First-principles data

r2SCAN+rVV10 run on SrCa2Sb2 (P-3m1), at 600 K finished: lattice component of thermal conductivity (κ_l) = 1.5 W/m-K, isotopically pure lattice thermal conductivity = 1.5 W/m-K, κ_lat (grain size 100 nm) = 1.2 W/m-K, phonon thermal diffusivity = 1.3 mm²/s, constant-volume heat capacity = 1.14 MJ/(m³ K), heat-capacity-weighted relative anharmonic linewidth (% of phonon frequency) = 3.4
DFT (r2SCAN) run on monoclinic lanthanum phosphate (#14), at T = 600 K finished: lattice component of thermal conductivity (κ_l) = 2.0 W/m-K, isotopically pure lattice thermal conductivity = 2.0 W/m-K, κ_lat (grain size 100 nm) = 1.7 W/m-K, phonon thermal diffusivity = 0.69 mm²/s, constant-volume heat capacity = 2.82 MJ/(m³ K), heat-capacity-weighted relative anharmonic linewidth (% of phonon frequency) = 3.6
r2SCAN+U run on Cd2Mn3O8 (C2/m), at 600 K finished: lattice component of thermal conductivity (κ_l) = 5.0 W/m-K, isotopically pure lattice thermal conductivity = 5.0 W/m-K, κ_lat (grain size 100 nm) = 3.7 W/m-K, phonon thermal diffusivity = 1.5 mm²/s, constant-volume heat capacity = 3.37 MJ/(m³ K), heat-capacity-weighted relative anharmonic linewidth (% of phonon frequency) = 2.4
r2SCAN+U run on Ni2HfSnO6 (R3), at 600 K finished: κ_lat (a axis) = 6.0 W/m-K, κ_L,b = 6.0 W/m-K, lattice thermal conductivity along [001] = 6.7 W/m-K
r2SCAN+U run on rhombohedral molybdenum trifluoride (#167), at T = 600 K finished: lattice component of thermal conductivity (κ_l) = 4.4 W/m-K, isotopically pure lattice thermal conductivity = 4.4 W/m-K, κ_lat (grain size 100 nm) = 3.8 W/m-K, phonon thermal diffusivity = 1.6 mm²/s, constant-volume heat capacity = 2.78 MJ/(m³ K), heat-capacity-weighted relative anharmonic linewidth (% of phonon frequency) = 5.6
r2SCAN+rVV10 run on orthorhombic vanadium(V) oxide (#62), at T = 300 K finished: κ_lat (a axis) = 2.8 W/m-K, κ_L,b = 7.5 W/m-K, lattice thermal conductivity along [001] = 1.6 W/m-K [experiment: V2O5 (Pmmn): thermal conductivity = 4.4 W/(m K) (298 K)]
r2SCAN+rVV10 run on tetragonal Bi2OSe2 (#129), at T = 300 K finished: κ_lat (a axis) = 2.6 W/m-K, κ_L,b = 2.6 W/m-K
r2SCAN+rVV10 run on monoclinic Ba2MgGa2As4 (#12), at T = 300 K finished: lattice component of thermal conductivity (κ_l) = 1.3 W/m-K, isotopically pure lattice thermal conductivity = 1.3 W/m-K, κ_lat (grain size 100 nm) = 1.0 W/m-K, phonon thermal diffusivity = 0.83 mm²/s, constant-volume heat capacity = 1.56 MJ/(m³ K), heat-capacity-weighted relative anharmonic linewidth (% of phonon frequency) = 4.9